Calculated properties

SrW4O12 (Im-3m) by r2SCAN+U (on a learned potential's structures, which DFT didn't relax again where its forces were small, with any size correction from that potential's own relaxations) -> activation barrier for oxygen vacancy migration in three dimensions 0.58 eV